ordered Mg0.75Zn0.25Au (P4/mmm, #123) by r2SCAN -> conventional cell volume 136.0 Å³, number of atoms in the cell 8
Sr3Mg7Zn4 (C2/m, #12) by r2SCAN -> conventional cell volume (Z = 2) 704.2 Å³
Pb2SeTe (R-3m, #166) by optB88-vdW -> conventional cell volume (hexagonal axes) 811.6 Å³, number of formula units Z 6
Sb4S3Se3 (P2/m, #10) by PBE+D3(BJ) -> conventional cell volume 254.9 Å³, number of formula units Z 1, volume per atom 25.49 Å³
ZrGeSi2O8 (Cmm2, #35) by rigid-ion Morse (force field) -> unit-cell volume 232.8 Å³, number of formula units Z 2
L12 scandium trialuminide by r2SCANh -> unit cell volume (Z = 1) 68.04 Å³
Cu2NiSn (P4/mmm) by r2SCAN -> unit cell volume 53.75 Å³, number of formula units Z 1, volume per atom 13.44 Å³
Bi3ScO6 (R-3, #148) by r2SCAN -> volume of the unit cell (hexagonal axes) 963.0 Å³, number of atoms in the cell 60